{"compound": "ScNiPb", "space_group": "Pnma", "method": "r2SCAN meta-GGA", "compression modulus [GPa]": 98}
{"compound": "half-Heusler HfPtGe", "method": "PET-MAD-S 1.6+D3(BJ) (machine-learned potential)", "compression modulus [GPa]": 163}